| compound | symmetry | theory | unit cell volume (Z = 2) [Å³] |
|---|---|---|---|
| WMo₂N₃ | P-6m2 | r2SCAN meta-GGA | 120.5 |
| CrTaO₂S₂ | Cmmm | DFT (PBE) | 174.7 |